First-principles data

According to BEEF-vdW, HfNbC (No. 31) has a unit-cell volume of 91.65 Å³, a number of formula units Z of 2 and a volume per atom of 15.28 Å³.
At the PET-MAD-S 1.6 (machine-learned potential) level, PtPdSi (No. 38) shows a volume of the conventional unit cell (18 atoms) of 259.2 Å³.
According to HSE06+D3, TlIn7P8S32 (P2) has a conventional cell volume of 1110 Å³ and a number of formula units Z of 1.
According to revPBE, SiC (P3m1) has a cell volume V (10 atoms) of 106.8 Å³.
According to PET-MAD-S 1.6 (machine-learned potential), Ti3Al5 (No. 47) has a unit cell volume of 126.6 Å³, a number of formula units Z of 1 and a volume per atom of 15.83 Å³.
At the r²SCAN level, Tl2PbRuF8 (No. 10) shows a unit cell volume (12 atoms) of 213.0 Å³.
According to SevenNet-0 (machine-learned potential), GeSi3O8 (No. 5) has a unit cell volume of 368.8 Å³ and a number of formula units Z of 2.
At the GGA-PBEsol level, Cu7Sn (No. 225) shows a conventional cell volume (32 atoms) of 403.1 Å³.
According to r²SCAN, W3TaO8 (P2/m) has a unit cell volume (Z = 1) of 134.2 Å³.
At the TM level, ZrTiPbO2 (Cmcm) (remark: doubtful) shows a unit-cell volume (20 atoms) of 309.5 Å³.
At the GGA-PBEsol level, ordered Mg0.5Zn0.5 (No. 194) shows a unit cell volume (12 atoms) of 201.8 Å³ and a volume per atom of 16.82 Å³.
At the HSE level, MgZnHg4Se6 (Cm) shows a volume of the unit cell (24 atoms) of 664.9 Å³ and a volume per atom of 27.70 Å³.
According to r²SCAN, SrGe6N8 (Imm2) has a cell volume of 408.0 Å³ and a number of formula units Z of 2.
At the LDA level, La6N4SeS (C2/m) shows a cell volume V (24 atoms) of 487.5 Å³ and a volume per atom of 20.31 Å³.
At the GGA-PBEsol level, La2IrCuSb4 (No. 115) shows a conventional cell volume of 195.3 Å³ and a number of atoms in the cell of 8.
According to SevenNet-0 (machine-learned potential), MgCu2SiS3Se (No. 8) has a unit cell volume (16 atoms) of 316.4 Å³.
At the WC level, LuLiSn2 (No. 129) shows a unit cell volume of 179.1 Å³, a number of formula units Z of 2 and a volume per atom of 22.38 Å³.
At the LAK level, AlTaO4 (No. 65) shows a volume of the conventional unit cell of 125.6 Å³ and a number of atoms in the cell of 12.
According to GFN1-xTB (tight binding), Sn3GeSi8 (No. 8) has a volume of the conventional unit cell (Z = 2) of 628.2 Å³.
According to mBEEF, inverse perovskite Ca3SnO has a volume of the unit cell of 115.0 Å³ and a number of formula units Z of 1.
At the r²SCAN level, Ruddlesden–Popper K2NiF4 shows a conventional cell volume of 208.7 Å³ and a number of formula units Z of 2.
At the TPSS level, PtIrGe2 (Pmc21) shows a volume of the unit cell of 128.3 Å³ and a number of atoms in the cell of 8.
According to r²SCAN, Mn2CoB2 (Cmmm) has a unit-cell volume (10 atoms) of 91.80 Å³.
At the r²SCAN level, LiBa2B5O10 (P21/m) shows a unit-cell volume (36 atoms) of 419.4 Å³.
According to SevenNet-0 (machine-learned potential), Nb6ON5 (No. 139) has a unit cell volume of 308.2 Å³, a number of formula units Z of 2 and a volume per atom of 12.84 Å³.
At the r²SCAN level, Ti2MoC2N (No. 166) shows a unit cell volume (hexagonal axes) of 356.0 Å³, a number of formula units Z of 6 and a volume per atom of 9.890 Å³.
At the r²SCAN level, La2Sc2N2O3 (Cm) shows a volume of the unit cell (Z = 2) of 284.0 Å³ and a volume per atom of 15.78 Å³.
At the r²SCAN level, V2Fe7 (No. 164) shows a cell volume V of 107.9 Å³ and a number of formula units Z of 1.
According to GGA-PBEsol, Sn6SSe2Te3 (No. 12) has a conventional cell volume (24 atoms) of 674.9 Å³.
According to SevenNet-0 (machine-learned potential), CsKNb2N4 (No. 216) has a unit-cell volume of 723.0 Å³, a number of formula units Z of 4 and a volume per atom of 22.59 Å³.
At the r2SCANh level, BaCuSc(CN2)3 (No. 173) shows a volume of the conventional unit cell (Z = 2) of 339.4 Å³.
According to LDA, B4PN3 (No. 8) has a volume of the unit cell of 113.8 Å³ and a number of atoms in the cell of 16.